{"formula": "orthorhombic La₃PtAu₂", "sg": "Immm, No. 71", "xc": "r2SCAN meta-GGA", "volume-normalised absorption cross-section of a small spherical particle in water over 400–700 nm [μm²/μm³]": 36, "volume-normalised absorption cross-section of a small spherical particle in water over 700–1350 nm [μm²/μm³]": 3.3}
{"formula": "orthorhombic V₁₂Co₃Ni", "sg": "Pmmm, No. 47", "xc": "r2SCAN meta-GGA", "volume-normalised absorption cross-section of a small spherical particle in water over 400–700 nm [μm²/μm³]": 9.9, "volume-normalised absorption cross-section of a small spherical particle in water over 700–1350 nm [μm²/μm³]": 2.3}